Simulation summary

With PET-OMat-S (machine-learned potential), we obtain for a (11-20)-oriented surface of TaNbN2 (No. 187) (5.9 Å thick layer) a γ_surf of 2.63 J m⁻².
Calculations on the (011) surface of BeCN2 (Pnma) with r2SCAN+rVV10 yield a γ_surf of 0.71 J m⁻².
Calculations on a (1 1 -1)-oriented surface of neodymium magnesium titanate (No. 11) with r2SCAN yield a γ_surf of 1.52 J m⁻².
Calculations on a (0 0 1)-oriented surface of S-phase MgCuAl2 (14.1 Å thick layer) with PET-OMat-S (machine-learned potential) yield a γ_surf of 1.35 J m⁻².
Calculations on the (110) surface of LuPtSn (F-43m) with r2SCAN+rVV10 yield a γ_surf of 1.49 J m⁻².
Calculations on a (11-20)-oriented surface of Zn3STe2 (No. 156) (6.2 Å thick layer) with PBEsol yield a γ_surf of 0.31 J m⁻².
With SevenNet-l3i5 (machine-learned potential), we obtain for a (10-10)-oriented surface of B4 magnesium oxide (11.4 Å thick layer) a γ_surf of 1.24 J m⁻². Experimentally, MgO (Fm-3m) has a mean surface energy of 1 J/m² (298 K, in vacuum).
Calculations on a (11-20)-oriented surface of yttrium orthoaluminate (No. 167) (10.5 Å thick layer) with PBEsol yield a γ_surf of 1.44 J m⁻².
Calculations on the (110) surface of rock-salt PbSe (Fm-3m) (8.6 Å film) with PBE (remark: doubtful: it includes the strain energy of another functional's geometry) yield a γ_surf of 0.27 J m⁻².
Calculations on a (1 0 0)-oriented surface of zirconium silicate (No. 119) (7.4 Å thick layer) with SevenNet-0 (machine-learned potential) yield a γ_surf of 0.43 J m⁻².
Calculations on the (10-10) surface of SiC (P63/mmc) (7.4 Å film) with PBE+D3 (remark: doubtful: it includes the strain energy of another functional's geometry) yield a γ_surf of 3.40 J m⁻². As measured, SiC (phase not stated) has a mean surface energy of 2.8 J/m² (ceramic).
Calculations on a (0 0 1)-oriented surface of Li3Pd2H3 (No. 139) with r2SCAN yield a γ_surf of 0.34 J m⁻².
With PET-OMat-S (machine-learned potential), we obtain for the (11-20) surface of GaBN2 (P3m1) (4.3 Å film) a γ_surf of 0.93 J m⁻².
Calculations on the (111) surface of antifluorite Rb2O (Fm-3m) with r2SCAN+rVV10 yield a γ_surf of 0.27 J m⁻².
With PET-OMat-S (machine-learned potential), we obtain for a (11-20)-oriented surface of MgAg (No. 166) (7.5 Å thick layer) a γ_surf of 0.78 J m⁻².
With r2SCAN, we obtain for a (3 3 1)-oriented surface of LaLuAg2 (No. 225) a γ_surf of 1.03 J m⁻².
With PBEsol, we obtain for a (11-20)-oriented surface of GaAl4P3Sb2 (No. 160) (4.1 Å thick layer) a γ_surf of 0.55 J m⁻².
Calculations on a (0 0 1)-oriented surface of ThGa (No. 141) with PBE yield a γ_surf of 0.91 J m⁻².
With r2SCAN, we obtain for a (0001)-oriented surface of CaPtAl4Si2 (No. 164) a γ_surf of 1.12 J m⁻².
With r2SCAN, we obtain for a (0 0 1)-oriented surface of Ba2Sc3Rh9 (No. 123) a γ_surf of 0.65 J m⁻².
Calculations on a (1 0 0)-oriented surface of YCuC (No. 131) with r2SCAN yield a γ_surf of 1.82 J m⁻².
With PET-OMat-S (machine-learned potential), we obtain for a (0 0 1)-oriented surface of pyrite-type nickel disulfide (No. 205) (5.5 Å thick layer) a γ_surf of 0.21 J m⁻².
With PBEsol+D3(BJ), we obtain for a (1 1 0)-oriented surface of rock salt zinc oxide (6.0 Å thick layer) (remark: doubtful: it includes the strain energy of another functional's geometry) a γ_surf of 2.27 J m⁻².
With r2SCAN, we obtain for a (0 0 1)-oriented surface of CsPd2Pb2 (No. 139) (alternative slab cut) a γ_surf of 0.36 J m⁻².